DFT results

TiSeS2 (space group P21/m) / rev-vdW-DF2 / M_tot 0.00 μB per formula unit
B2CoMn (space group Pmma, orthorhombic) / DFT-r2SCAN / M_tot 0.00 μB per formula unit
NH4P4NH2I8 (space group P1) / r2SCAN+D4 / M_tot 0.00 μB per formula unit
BaSrLaFeO6 (space group F-43m) / MS2 (remark: not the ground state) / M_tot 3.0 μB per formula unit
layered perovskite lanthanum dititanate (space group P21, monoclinic) / DFT-r2SCAN / M_tot 0.00 μB per formula unit
Cs2F5Mn (space group P4/mmm, tetragonal) / HISS / M_tot 0.00 μB per formula unit
CaSiF6 (space group R-3) / DFT-r2SCAN / M_tot 0.00 μB per formula unit
Cr4ZrN5 (space group C2/m) / DFT-r2SCAN / M_tot 0.00 μB per formula unit
NbSeTe (space group P3m1, trigonal) / DFT-r2SCAN (remark: the magnetic order is undecided) / M_tot 0.00 μB per formula unit
IrMgO6Sr3 (space group R-3c, rhombohedral) / DFT (LDA) / M_tot 0.82 μB per formula unit
FeO (space group C2/c) / r2SCAN+U / M_tot 0.00 μB per formula unit
CsRbAu2 (space group Amm2) / DFT-r2SCAN / M_tot 0.00 μB per formula unit
CeGeHPd (space group P4/nmm, tetragonal) / DFT-r2SCAN / M_tot 0.00 μB per formula unit
Ca3SnTe4 (space group I4/mmm, tetragonal) / r2SCAN+rVV10 / M_tot 0.00 μB per formula unit
BMo3N5 (space group Pbam, orthorhombic) / DFT-r2SCAN (remark: the magnetic order is undecided) / M_tot 0.35 μB per formula unit
Fe2Ga2S5 (space group P-3m1, trigonal) / r2SCAN+rVV10 / M_tot 0.00 μB per formula unit